First-principles data

Crystal & Space group & Functional & Result \\
\hline
Y2HgH2 & I4/mmm, No. 139 & r²SCAN & unscreened plasma frequency ωp from the r²SCAN functional 4.02 eV; ρ(300 K) for 8 nm × 8 nm wire from r2SCAN 33.4 μΩ cm; phonon-limited resistivity at 77 K from the Ziman formula (r2SCAN) 6.44 μΩ cm; phonon-limited temperature coefficient of resistivity α (r2SCAN, 300 K) 0.354 % per K; Drude momentum relaxation time at room temperature calculated with r²SCAN 10.0 fs; ratio of the largest to the smallest principal resistivity 2.06 \\
Y4PSe3 & I4/mmm, No. 139 & r²SCAN & unscreened plasma frequency ωp from the r²SCAN functional 5.01 eV; ρ(300 K) for 8 nm × 8 nm wire from r2SCAN 28.3 μΩ cm; phonon-limited resistivity at 77 K from the Ziman formula (r2SCAN) 3.89 μΩ cm; phonon-limited temperature coefficient of resistivity α (r2SCAN, 300 K) 0.36 % per K; Drude momentum relaxation time at room temperature calculated with r²SCAN 8.5 fs; maximum-to-minimum directional resistivity ratio from the r²SCAN functional 2.36 \\
ordered TiSb0.5P0.5 & P6_3/mmc, No. 194 & r²SCAN & unscreened plasma frequency ωp from the r²SCAN functional 2.26 eV; ρ(300 K) for 8 nm × 8 nm wire from r2SCAN 64.2 μΩ cm; phonon-limited resistivity at 77 K from the Ziman formula (r2SCAN) 2.88 μΩ cm; phonon-limited temperature coefficient of resistivity α (r2SCAN, 300 K) 0.40 % per K; Drude momentum relaxation time at room temperature calculated with r²SCAN 30.5 fs; maximum-to-minimum directional resistivity ratio from the r²SCAN functional 1.26 \\